formula, space group, functional, result
Co8Pt16BP3, "Pmm2, orthorhombic", r²SCAN, volume of the unit cell 398.4 Å³; number of formula units Z 1
Ta4Ge, P4/nbm, r²SCAN, volume of the unit cell 1219 Å³; number of atoms in the cell 70
DyPt2Si, "Pnma, orthorhombic", r²SCAN, volume of the unit cell 277.8 Å³; number of atoms in the cell 16
InSbS4, "I-4, tetragonal", PET-OMat-S (machine-learned potential), volume of the unit cell (Z = 2) 371.8 Å³
GaB2P3, "Imm2, orthorhombic", AM05, volume of the unit cell (Z = 2) 168.2 Å³; volume per atom 14.02 Å³
Ag4TeSe2S3, "C2/m, monoclinic", r²SCAN, volume of the unit cell 406.8 Å³; number of formula units Z 2; volume per atom 20.34 Å³
CdI2-type PdTe2, -, RPBE, volume of the unit cell (3 atoms) 78.75 Å³
ZnCdHg4S2Se4, "Cm, monoclinic", GGA-PBEsol, volume of the unit cell (Z = 2) 634.3 Å³